formula & space group & theory & remark & result \\
\hline
triclinic W₂Ni₂CaSr₃O₁₂ & P1, triclinic & r²SCAN+U and HSE06 & signs depend on the cell's orientation & piezoelectric stress coefficient e21 0.06 C/m2; piezoelectric stress coefficient e22 0.12 C/m2; piezoelectric stress coefficient e23 -0.05 C/m2; piezoelectric stress coefficient e24 -0.13 C/m2; piezoelectric stress coefficient e25 -0.02 C/m2; piezoelectric stress coefficient e26 -0.03 C/m2 \\
tetragonal GeTe₂ (germanium ditelluride) & I-42d, tetragonal & r²SCAN+rVV10 and r²SCAN & signs depend on the cell's orientation & piezoelectric stress coefficient e14 -0.09 C/m2; piezoelectric stress coefficient e36 0.10 C/m2 \\
KCeSiS4 & P21 & r²SCAN+rVV10 and HSE06 & signs depend on the cell's orientation & piezoelectric stress coefficient e34 -0.05 C/m2; piezoelectric stress coefficient e36 0.05 C/m2 \\
triclinic WFeMn₂O₆ & P1, triclinic & r²SCAN+U and HSE06 & signs depend on the cell's orientation & piezoelectric stress coefficient e31 -0.70 C/m2; piezoelectric stress coefficient e32 -0.87 C/m2; piezoelectric stress coefficient e33 -1.29 C/m2; piezoelectric stress coefficient e34 -0.13 C/m2; piezoelectric stress coefficient e35 -0.15 C/m2; piezoelectric stress coefficient e36 0.10 C/m2 \\